Calculated properties

We ran r²SCAN+rVV10 with HSE06 band edges on sodium(110) on top of zirconia(100) (polar orthorhombic hafnia structure) and found that its ΦBn is 0.819 eV.
When monolayer zirconium triselenide in contact with Nb2CS2 is calculated with r²SCAN+rVV10 with HSE06 band edges (remark: this method failed a lab check: a barrier's change between two contacts, against spectra), the ΦBn is 0.876 eV and the ΦBp is 0.348 eV.
When P42/nmc Nb4O5(101) on P63/mmc Li3P(10-11) is calculated with r²SCAN+rVV10 with HSE06 band edges (remark: this method failed a lab check: a barrier's change between two metals on one substrate), the ΦBn is -0.25 eV and the ΦBp is 1.54 eV.
When tungsten disilicide (001) [I4/mmm]/aluminum antimonide (100) [F-43m], lattice match 2 is calculated with r²SCAN+rVV10 with HSE06 band edges (remark: this method failed a lab check: a barrier's change between two metals on one substrate), the ΦBn is 1.18 eV and the ΦBp is 0.372 eV.
When a titanium/indium arsenide (110) stack is calculated with r²SCAN with HSE06 band edges (remark: this method failed a lab check: a barrier's change between two contacts on one III–V crystal; this method failed a lab check: a barrier's change between two nitrides or other such compounds on Si or Ge), the ΦBn is -0.386 eV and the ΦBp is 0.635 eV.
When P42/mnm TaO2(100) on Fd-3m Ge(100), fit 2 is calculated with r²SCAN+rVV10 with HSE06 band edges (remark: this method failed a lab check: a barrier's change between two metals on one substrate), the ΦBn is 0.782 eV and the ΦBp is -0.111 eV.
We ran r²SCAN+rVV10 with HSE06 band edges on Ni3Sn4(001) [C2/m]/copper indium diselenide (110) [I-42d] (remark: this method failed a lab check: a barrier's change between two metals on one substrate) and found that its ΦBn is -0.07 eV and its ΦBp is 0.81 eV.
We ran r²SCAN with HSE06 band edges on Be on InAlAs2(001) (remark: this method failed a lab check: a barrier's change between two contacts on one III–V crystal; this method failed a lab check: a barrier's change between two nitrides or other such compounds on Si or Ge) and found that its ΦBn is 0.346 eV and its ΦBp is 1.01 eV.
When Fm-3m VN(100) on R-3c AlF3(11-20) is calculated with r²SCAN+rVV10 with HSE06 band edges (remark: this method failed a lab check: a barrier's change between two metals on one substrate), the ΦBn is 3.02 eV and the ΦBp is 7.72 eV.
When Pd(111) on HfSiO4(101) (zircon structure) is calculated with r²SCAN+rVV10 with HSE06 band edges, the ΦBn is 4.56 eV.
We ran r²SCAN+rVV10 with HSE06 band edges on aluminum(110) [Fm-3m]/neodymium gallate (001) [Pnma] (remark: this method failed a lab check: a barrier's change between two metals on one substrate; 4f levels left out) and found that its ΦBn is 2.03 eV and its ΦBp is 3.64 eV.
We ran r²SCAN+rVV10 with HSE06 band edges on ruthenium(0001) [P63/mmc]/lithium hydride (100) [Fm-3m], lattice match 2 (remark: this method failed a lab check: a barrier's change between two metals on one substrate) and found that its ΦBn is -0.0112 eV and its ΦBp is 3.97 eV.
We ran r²SCAN+rVV10 with HSE06 band edges on Pd20Te7(10-11) [R-3]/copper zinc silicon sulfide (110) [Pmn21] (remark: this method failed a lab check: a barrier's change between two metals on one substrate) and found that its ΦBn is 1.87 eV and its ΦBp is 0.834 eV.
When P63/mmc Ti3Al(0001) on Fm-3m CaF2(111) is calculated with r²SCAN+rVV10 with HSE06 band edges (remark: this method failed a lab check: a barrier's change between two metals on one substrate), the ΦBn is 2.42 eV and the ΦBp is 7.08 eV.
When ruthenium(0001) on top of scandium phosphate (100) (zircon type) is calculated with r²SCAN+rVV10 with HSE06 band edges, the ΦBn is 2.40 eV.
We ran r²SCAN+rVV10 with HSE06 band edges on R-3m PtCoO2(01-12) on P-4m2 AlInP2(100) [zincblende (110)] (remark: this method failed a lab check: a barrier's change between two metals on one substrate) and found that its ΦBn is 1.05 eV and its ΦBp is 1.14 eV.
We ran r²SCAN with HSE06 band edges on a calcium monosilicide/germanium(100) stack and found that its ΦBn is 0.480 eV and its ΦBp is 0.172 eV.
We ran r²SCAN+rVV10 with HSE06 band edges on bismuth(01-12) [R-3m]/tin tungstate (110) [Pnna] (remark: this method failed a lab check: a barrier's change between two metals on one substrate) and found that its ΦBn is 0.15 eV and its ΦBp is 1.63 eV.
When cadmium(0001) on top of magnesium fluoride (110) (rutile type) is calculated with r²SCAN+rVV10 with HSE06 band edges, the ΦBn is 2.19 eV.
We ran r2SCAN meta-GGA on the interface of C54-TiSi2(111) on Si(001) (remark: an idealized interface; this method failed its lab check) and found that its n-type Schottky barrier ΦBn is 0.34 eV and its Schottky barrier height for holes is 0.44 eV.
We ran r²SCAN+rVV10 with HSE06 band edges on ruthenium(0001) on top of magnesium oxide (001) (rock salt type) and found that its ΦBn is 3.75 eV.
When monolayer palladium disulfide in contact with PtTe is calculated with r²SCAN+rVV10 with HSE06 band edges (remark: this method failed a lab check: a barrier's change between two contacts, against spectra), the ΦBn is 0.840 eV and the ΦBp is 1.40 eV.
When a rhodium silicide/InAlAs2(110) stack is calculated with r²SCAN with HSE06 band edges (remark: this method failed a lab check: a barrier's change between two contacts on one III–V crystal; this method failed a lab check: a barrier's change between two nitrides or other such compounds on Si or Ge), the ΦBn is 0.57 eV and the ΦBp is 0.79 eV.
When an IrGe/gallium antimonide (100) stack is calculated with r²SCAN with HSE06 band edges (remark: this method failed a lab check: a barrier's change between two contacts on one III–V crystal; this method failed a lab check: a barrier's change between two nitrides or other such compounds on Si or Ge), the ΦBn is 0.49 eV and the ΦBp is 0.04 eV.